With DFT-r2SCAN, we obtain for Fe$_{2}$TaHf (Fm$\bar{3}$m, no. 225) an electrons per atom (filled shells, Hf 5d) of 3.2, a band centre from the Fermi level (filled shells, Hf 5d) of -2.75 eV, an electrons per atom (filled shells, Ta 5d) of 4.0, a band centre from the Fermi level (filled shells, Ta 5d) of -2.67 eV, an electrons per atom (filled shells, Fe 3d) of 6.9 and a band centre from the Fermi level (filled shells, Fe 3d) of -2.05 eV.
Calculations on Nb6RuZn (Pm-3) with DFT-r2SCAN yield an electrons per atom (filled shells, Nb 4d) of 4.3, a band centre from the Fermi level (filled shells, Nb 4d) of -2.08 eV, an electrons per atom (filled shells, Ru 4d) of 7.2, a band centre from the Fermi level (filled shells, Ru 4d) of -2.70 eV, an electrons per atom (filled shells, Zn 3d) of 9.9 and a band centre from the Fermi level (filled shells, Zn 3d) of -7.11 eV.
With r2SCAN+U, we obtain for LiMnO(AsO4) (P-1) an electrons per atom (filled shells, O 2p) of 5.0 and a band centre from the valence band top (filled shells, O 2p) of -3.23 eV.
With DFT-r2SCAN, we obtain for HoPd2Sn (Fm-3m) an electrons per atom (filled shells, Ho 5d) of 2.1, a band centre from the Fermi level (filled shells, Ho 5d) of -2.98 eV, an electrons per atom (filled shells, Pd 4d) of 9.3, a band centre from the Fermi level (filled shells, Pd 4d) of -3.30 eV, an electrons per atom (filled shells, Sn 5s) of 1.3 and a band centre from the Fermi level (filled shells, Sn 5s) of -7.96 eV.
Calculations on PdCoLaGe$_{2}$ (I$\bar{4}$m2, no. 119) with DFT-r2SCAN yield an electrons per atom (filled shells, Pd 4d) of 9.2, a band centre from the Fermi level (filled shells, Pd 4d) of -3.70 eV, an electrons per atom (filled shells, Ge 4s) of 1.4, a band centre from the Fermi level (filled shells, Ge 4s) of -8.99 eV, an electrons per atom (filled shells, Ge 4p) of 3.0 and a band centre from the Fermi level (filled shells, Ge 4p) of -3.14 eV.
Calculations on Sn$_{2}$In$_{3}$RhSr$_{3}$ (P$\bar{6}$2m, no. 189) with DFT-r2SCAN yield an electrons per atom (filled shells, Sn 5s) of 1.5, a band centre from the Fermi level (filled shells, Sn 5s) of -7.04 eV, an electrons per atom (filled shells, Sn 5p) of 3.4 and a band centre from the Fermi level (filled shells, Sn 5p) of -1.67 eV.
Calculations on ScRuRhSi2 (I-4m2) with DFT-r2SCAN yield an electrons per atom (filled shells, Si 3p) of 2.9 and a band centre from the Fermi level (filled shells, Si 3p) of -3.99 eV.
With r2SCAN+rVV10, we obtain for C8H3BrO4Zn (P21/c) an electrons per atom (filled shells, Zn 3d) of 9.9, a band centre from the valence band top (filled shells, Zn 3d) of -4.42 eV, an electrons per atom (filled shells, H 1s) of 0.7, a band centre from the valence band top (filled shells, H 1s) of -5.56 eV, an electrons per atom (filled shells, C 2p) of 2.5 and a band centre from the valence band top (filled shells, C 2p) of -4.83 eV.
Calculations on AlGaHgSe$_{2}$S$_{2}$ (C2, no. 5) with r2SCAN+rVV10 yield an electrons per atom (filled shells, Hg 5d) of 9.9, a band centre from the valence band top (filled shells, Hg 5d) of -6.15 eV, an electrons per atom (filled shells, Ga 4s) of 1.0, a band centre from the valence band top (filled shells, Ga 4s) of -7.26 eV, an electrons per atom (filled shells, Ga 4p) of 1.7 and an electrons per atom (filled shells, Al 3p) of 1.7.
Calculations on Bi$_{2}$CdCaCs$_{2}$ (P$\bar{4}$m2, no. 115) with r2SCAN+rVV10 yield an electrons per atom (filled shells, Cs 5p) of 6.0, a band centre from the valence band top (filled shells, Cs 5p) of -9.44 eV, an electrons per atom (filled shells, Cd 4d) of 10, a band centre from the valence band top (filled shells, Cd 4d) of -8.36 eV, an electrons per atom (filled shells, Bi 6s) of 1.8 and a band centre from the valence band top (filled shells, Bi 6s) of -9.83 eV.
Calculations on NpInCsBr$_{6}$ (P312, no. 149) with r2SCAN+U yield an electrons per atom (filled shells, Cs 5p) of 6.0, a band centre from the valence band top (filled shells, Cs 5p) of -7.67 eV, an electrons per atom (filled shells, In 5s) of 1.9, a band centre from the valence band top (filled shells, In 5s) of -2.02 eV, an electrons per atom (filled shells, In 5p) of 0.8 and an electrons per atom (filled shells, Np 6d) of 2.2.
Calculations on Cu5In2S7 (C2) with DFT-r2SCAN yield an electrons per atom (filled shells, Cu 3d) of 9.6, a band centre from the Fermi level (filled shells, Cu 3d) of -2.29 eV, an electrons per atom (filled shells, In 5s) of 1.0, a band centre from the Fermi level (filled shells, In 5s) of -6.78 eV, an electrons per atom (filled shells, In 5p) of 1.5 and an electrons per atom (filled shells, S 3p) of 4.8.